DFT results

crystal & space group & functional & remark & result \\
\hline
K$_{2}$SnSe$_{3}$ & Pnma & r2SCAN+rVV10 & - & total magnetic moment per formula unit 0.00 μB \\
Rb$_{4}$MgCo$_{3}$F$_{12}$ & Im$\bar{3}$m & DFT (r2SCAN) & another spin order may be lower & total spin moment 3.0 μB/formula unit \\